First-principles data

Ti2Pt3 [C2/m] by AM05 (remark: doubtful: it includes the strain energy of another functional's geometry) => heat of formation -0.9 eV atom⁻¹